r²SCAN predicts that Co₆FeMo (P4/mmm, no. 123) has an Im ε_inter at ħω = 3 eV of 24 and an Im ε_inter at ħω = 5 eV of 6.0.
r²SCAN predicts that Au2InGa2 (P21/m) has an Im ε_inter at ħω = 3 eV of 9.5 and an Im ε_inter at ħω = 5 eV of 3.8.
r²SCAN predicts that GaRu₄V₃ (Pmmm, no. 47) has an Im ε_inter at ħω = 3 eV of 32 and an Im ε_inter at ħω = 5 eV of 12.
r²SCAN predicts that Nb₂ZrP (Cmcm, no. 63) has an Im ε_inter at ħω = 0.5 eV of 35, an Im ε_inter at ħω = 0.75 eV of 36, an Im ε_inter at ħω = 1 eV of 33, an Im ε_inter at ħω = 1.25 eV of 31, an Im ε_inter at ħω = 1.5 eV of 29 and an Im ε_inter at ħω = 2 eV of 22.
r²SCAN predicts that Hf8In (I4/mmm) has an Im ε_inter at ħω = 3 eV of 13 and an Im ε_inter at ħω = 5 eV of 9.0.
r²SCAN predicts that Ni₂WSi₃ (Pmc2₁, no. 26) has an Im ε_inter at ħω = 3 eV of 15 and an Im ε_inter at ħω = 5 eV of 14.
r²SCAN gives TiRu₂Si (P4/mmm, no. 123) an Im ε_inter at ħω = 0.5 eV of 1.2, an Im ε_inter at ħω = 0.75 eV of 2.7, an Im ε_inter at ħω = 1 eV of 12, an Im ε_inter at ħω = 1.25 eV of 25, an Im ε_inter at ħω = 1.5 eV of 24 and an Im ε_inter at ħω = 2 eV of 22.
r²SCAN predicts that Pt₂Pd₅Zr (Pbam, no. 55) has an Im ε_inter at ħω = 0.5 eV of 74, an Im ε_inter at ħω = 0.75 eV of 63, an Im ε_inter at ħω = 1 eV of 58, an Im ε_inter at ħω = 1.25 eV of 49, an Im ε_inter at ħω = 1.5 eV of 46 and an Im ε_inter at ħω = 2 eV of 27.
r²SCAN predicts that LaScIn2 (P4/mmm) has an Im ε_inter at ħω = 3 eV of 9.9 and an Im ε_inter at ħω = 5 eV of 8.7.
r²SCAN gives Zn₅AuAg (Imma, no. 74) an Im ε_inter at ħω = 0.5 eV of 49, an Im ε_inter at ħω = 0.75 eV of 36, an Im ε_inter at ħω = 1 eV of 29, an Im ε_inter at ħω = 1.25 eV of 24, an Im ε_inter at ħω = 1.5 eV of 27 and an Im ε_inter at ħω = 2 eV of 27.
r²SCAN predicts that Pd6Au2Ga (P42/mnm) has an Im ε_inter at ħω = 0.5 eV of 73, an Im ε_inter at ħω = 0.75 eV of 42, an Im ε_inter at ħω = 1 eV of 35, an Im ε_inter at ħω = 1.25 eV of 28, an Im ε_inter at ħω = 1.5 eV of 24 and an Im ε_inter at ħω = 2 eV of 18.
r²SCAN gives AuPt₅ (P4/mmm, no. 123) an Im ε_inter at ħω = 3 eV of 11 and an Im ε_inter at ħω = 5 eV of 4.5.
r²SCAN predicts that Au₄Mg₃Y₂ (P3̄m1, no. 164) has an Im ε_inter at ħω = 0.5 eV of 69, an Im ε_inter at ħω = 0.75 eV of 60, an Im ε_inter at ħω = 1 eV of 41, an Im ε_inter at ħω = 1.25 eV of 28, an Im ε_inter at ħω = 1.5 eV of 23 and an Im ε_inter at ħω = 2 eV of 12.
r²SCAN predicts that NiPt3 (C2/m) has an Im ε_inter at ħω = 3 eV of 12 and an Im ε_inter at ħω = 5 eV of 5.0.
r²SCAN gives Au₂AgPtCa₄ (R3̄m, no. 166) an Im ε_inter at ħω = 3 eV of 6.7 and an Im ε_inter at ħω = 5 eV of 5.2.
r²SCAN predicts that AuSr₂Si₃ (Fmmm, no. 69) has an Im ε_inter at ħω = 0.5 eV of 14, an Im ε_inter at ħω = 0.75 eV of 27, an Im ε_inter at ħω = 1 eV of 15, an Im ε_inter at ħω = 1.25 eV of 7.6, an Im ε_inter at ħω = 1.5 eV of 8.1 and an Im ε_inter at ħω = 2 eV of 14.
r²SCAN predicts that RbO₄ (Cmce, no. 64) has an Im ε_inter at ħω = 0.5 eV of 1.7, an Im ε_inter at ħω = 0.75 eV of 1.8, an Im ε_inter at ħω = 1 eV of 0.52, an Im ε_inter at ħω = 1.25 eV of 0.05, an Im ε_inter at ħω = 1.5 eV of 0.01 and an Im ε_inter at ħω = 2 eV of 0.00.
r²SCAN predicts that Y3Mg3CuGa2 (P-62m) has an Im ε_inter at ħω = 0.5 eV of 57, an Im ε_inter at ħω = 0.75 eV of 38, an Im ε_inter at ħω = 1 eV of 31, an Im ε_inter at ħω = 1.25 eV of 29, an Im ε_inter at ħω = 1.5 eV of 27 and an Im ε_inter at ħω = 2 eV of 22.
r2SCAN+rVV10 gives AuSr₂Sb₂ (C2/m, no. 12) an Im ε_inter at ħω = 3 eV of 12 and an Im ε_inter at ħω = 5 eV of 6.5.
r²SCAN predicts that PtInBi (F-43m) has an Im ε_inter at ħω = 0.5 eV of 31, an Im ε_inter at ħω = 0.75 eV of 36, an Im ε_inter at ħω = 1 eV of 34, an Im ε_inter at ħω = 1.25 eV of 27, an Im ε_inter at ħω = 1.5 eV of 21 and an Im ε_inter at ħω = 2 eV of 22.
r²SCAN predicts that HfV2Al4 (I4/mmm) has an Im ε_inter at ħω = 3 eV of 12 and an Im ε_inter at ħω = 5 eV of 14.
r²SCAN gives Al₁₁CoLa (C2/m, no. 12) an Im ε_inter at ħω = 3 eV of 18 and an Im ε_inter at ħω = 5 eV of 5.6.
r²SCAN predicts that NiSc₃Si₂ (Pnma, no. 62) has an Im ε_inter at ħω = 3 eV of 10 and an Im ε_inter at ħω = 5 eV of 9.4.
r²SCAN gives Al₂La₂Ge₃ (C2/m, no. 12) an Im ε_inter at ħω = 0.5 eV of 31, an Im ε_inter at ħω = 0.75 eV of 18, an Im ε_inter at ħω = 1 eV of 15, an Im ε_inter at ħω = 1.25 eV of 16, an Im ε_inter at ħω = 1.5 eV of 17 and an Im ε_inter at ħω = 2 eV of 17.
r²SCAN predicts that SnIr₂Mg (Fm3̄m, no. 225) has an Im ε_inter at ħω = 0.5 eV of 31, an Im ε_inter at ħω = 0.75 eV of 33, an Im ε_inter at ħω = 1 eV of 29, an Im ε_inter at ħω = 1.25 eV of 24, an Im ε_inter at ħω = 1.5 eV of 20 and an Im ε_inter at ħω = 2 eV of 16.
r²SCAN predicts that CuRhScY (F4̄3m, no. 216) has an Im ε_inter at ħω = 0.5 eV of 86, an Im ε_inter at ħω = 0.75 eV of 29, an Im ε_inter at ħω = 1 eV of 16, an Im ε_inter at ħω = 1.25 eV of 12, an Im ε_inter at ħω = 1.5 eV of 9.0 and an Im ε_inter at ħω = 2 eV of 9.5.
r²SCAN predicts that Al₆Pt₄Ba (P6̄m2, no. 187) has an Im ε_inter at ħω = 3 eV of 9.4 and an Im ε_inter at ħω = 5 eV of 7.6.
r²SCAN gives SrZn (Pm-3m) an Im ε_inter at ħω = 3 eV of 3.4 and an Im ε_inter at ħω = 5 eV of 5.0.
r²SCAN gives Nb4GaC2 (R-3m) an Im ε_inter at ħω = 3 eV of 15 and an Im ε_inter at ħω = 5 eV of 12.
r²SCAN predicts that Ag₅PtY₆ (Cmmm, no. 65) has an Im ε_inter at ħω = 0.5 eV of 70, an Im ε_inter at ħω = 0.75 eV of 48, an Im ε_inter at ħω = 1 eV of 22, an Im ε_inter at ħω = 1.25 eV of 12, an Im ε_inter at ħω = 1.5 eV of 6.9 and an Im ε_inter at ħω = 2 eV of 5.9.
r²SCAN predicts that Pt (I4/mmm, no. 139) has an Im ε_inter at ħω = 0.5 eV of 55, an Im ε_inter at ħω = 0.75 eV of 44, an Im ε_inter at ħω = 1 eV of 33, an Im ε_inter at ħω = 1.25 eV of 26, an Im ε_inter at ħω = 1.5 eV of 22 and an Im ε_inter at ħω = 2 eV of 15.
r²SCAN gives Pd₄ScCa₃ (P4/mmm, no. 123) an Im ε_inter at ħω = 3 eV of 5.0 and an Im ε_inter at ħω = 5 eV of 6.7.